{"compound": "Ir₂Ca₁₃", "space_group": "#2", "method": "r²SCAN", "shear modulus [GPa]": 11.5, "Young's modulus [GPa]": 28.7, "Poisson ratio": 0.24, "density [g/cm³]": 2.61, "hydrostatic bulk modulus [GPa]": 18.5, "universal anisotropy index": 0.31}
{"compound": "Zr₂Hf₂N₃", "space_group": "#12", "method": "r²SCAN", "shear modulus [GPa]": 117, "Young's modulus [GPa]": 299, "Poisson ratio": 0.27, "density [g/cm³]": 10.2, "hydrostatic bulk modulus [GPa]": 219, "universal anisotropy index": 0.18}
{"compound": "IrRh₂Fe", "space_group": "#139", "method": "r²SCAN", "shear modulus [GPa]": 141, "Young's modulus [GPa]": 359, "Poisson ratio": 0.28, "density [g/cm³]": 13.9, "hydrostatic bulk modulus [GPa]": 267, "universal anisotropy index": 0.66}
{"compound": "Bi4Au3O12", "space_group": "Im-3", "method": "r²SCAN", "shear modulus [GPa]": 54.4, "Young's modulus [GPa]": 144, "Poisson ratio": 0.33, "density [g/cm³]": 9.47, "hydrostatic bulk modulus [GPa]": 139, "universal anisotropy index": 0.21}
{"compound": "Pt₂CuCa₇O₁₂", "space_group": "#5", "method": "r²SCAN", "shear modulus [GPa]": 55.2, "Young's modulus [GPa]": 143, "Poisson ratio": 0.30, "density [g/cm³]": 5.57, "hydrostatic bulk modulus [GPa]": 116, "universal anisotropy index": 0.58}
{"compound": "La2Pt3AgAl4", "space_group": "P-4m2", "method": "r²SCAN", "shear modulus [GPa]": 24.9, "Young's modulus [GPa]": 69.6, "Poisson ratio": 0.40, "density [g/cm³]": 9.00, "hydrostatic bulk modulus [GPa]": 115, "universal anisotropy index": 1.9}
{"compound": "ZnCu₃MgSi", "space_group": "#160", "method": "r²SCAN", "shear modulus [GPa]": 64, "Young's modulus [GPa]": 163}
{"compound": "Gd₂CN₃I", "space_group": "#65", "method": "r²SCAN", "shear modulus [GPa]": 41.6, "Young's modulus [GPa]": 107, "Poisson ratio": 0.29, "density [g/cm³]": 6.71, "hydrostatic bulk modulus [GPa]": 84.0, "universal anisotropy index": 0.41}
{"compound": "MnTi₂", "space_group": "#139", "method": "r²SCAN", "shear modulus [GPa]": 39}
{"compound": "Ga₇Cu₄Sc₃", "space_group": "#12", "method": "r²SCAN", "shear modulus [GPa]": 62.2, "Young's modulus [GPa]": 156, "Poisson ratio": 0.26, "density [g/cm³]": 6.65, "hydrostatic bulk modulus [GPa]": 106, "universal anisotropy index": 0.23}
{"compound": "ordered SrIn₀.₂₅Ga₀.₇₅", "space_group": "#25", "method": "r²SCAN", "shear modulus [GPa]": 17.7, "Young's modulus [GPa]": 44.5, "Poisson ratio": 0.26, "density [g/cm³]": 4.29, "hydrostatic bulk modulus [GPa]": 30.5, "universal anisotropy index": 0.51}
{"compound": "SnPd₆Nb", "space_group": "#123", "method": "r²SCAN", "shear modulus [GPa]": 72.2, "Young's modulus [GPa]": 192, "Poisson ratio": 0.33, "density [g/cm³]": 11.3, "hydrostatic bulk modulus [GPa]": 184, "universal anisotropy index": 0.25}
{"compound": "Ba2NdMoO6", "space_group": "P-1", "method": "r2SCAN+U", "shear modulus [GPa]": 43.7, "Young's modulus [GPa]": 118, "Poisson ratio": 0.35, "density [g/cm³]": 6.47, "hydrostatic bulk modulus [GPa]": 134, "universal anisotropy index": 1.9}
{"compound": "InSnSb", "space_group": "P63mc", "method": "r2SCAN+rVV10", "shear modulus [GPa]": 22.8, "Young's modulus [GPa]": 57.5, "Poisson ratio": 0.26, "density [g/cm³]": 6.75, "hydrostatic bulk modulus [GPa]": 39.9, "universal anisotropy index": 0.41}
{"compound": "ReCoO₄", "space_group": "#65", "method": "r2SCAN+U", "shear modulus [GPa]": 85.0, "Young's modulus [GPa]": 221, "Poisson ratio": 0.30, "density [g/cm³]": 7.93, "hydrostatic bulk modulus [GPa]": 175, "universal anisotropy index": 1.4}
{"compound": "In₂Pd₄MgLa", "space_group": "#166", "method": "r²SCAN", "shear modulus [GPa]": 25.1, "Young's modulus [GPa]": 69.3, "Poisson ratio": 0.38, "density [g/cm³]": 8.69, "hydrostatic bulk modulus [GPa]": 92.8, "universal anisotropy index": 0.56}